| crystal | symmetry | theory | remark | result | expt. |
|---|---|---|---|---|---|
| LiCu₂F₆ | C2 | r²SCAN | - | magnetisation 0.39 T | - |
| NaCuNiF₆ | P4₂nm | r²SCAN+U | - | magnetisation 0.00 T; lead of parallel spins over the best other order -116 meV per magnetic atom | - |
| K2CrTcO6 | Fm-3m | r²SCAN+U | - | magnetisation 0.00 T | - |
| NiTcO₃ | R32 | r²SCAN+U | - | magnetisation 0.00 T; lead of parallel spins over the best other order -158.5 meV per magnetic atom | - |
| post-perovskite Fe₂O₃ | Cmcm | r²SCAN+U | - | magnetisation 0.00 T; lead of parallel spins over the best other order -174 meV per magnetic atom | Fe2O3 (γ): saturation magnetisation 0.52 T (298 K) |
| Ba₃Co₃O₈ | P3̄m1 | r²SCAN+U | - | magnetisation 0.39 T; lead of parallel spins over the best other order -182 meV per magnetic atom | - |
| rock-salt NiO | - | r²SCAN+U | - | magnetisation 0.00 T; lead of parallel spins over the best other order -110 meV per magnetic atom | - |
| FeO | C2/c | r²SCAN+U | - | magnetisation 0.00 T; lead of parallel spins over the best other order -26 meV per magnetic atom | - |
| NaTi₂VSe₄ | P3̄m1 | r²SCAN+rVV10 | - | magnetisation 0.00 T | - |
| Tl₂MoSiF₆ | Fm3̄m | r²SCAN+U | - | magnetisation 0.00 T | - |
| Ac2MnPdO6 | C2/m | r²SCAN+U | the magnetic order is undecided | magnetisation 0.00 T | - |
| Sr₂Pb₂GdCu₃O₈ | P4/mmm | r²SCAN | - | magnetisation 0.00 T; lead of parallel spins over the best other order -45 meV per magnetic atom | - |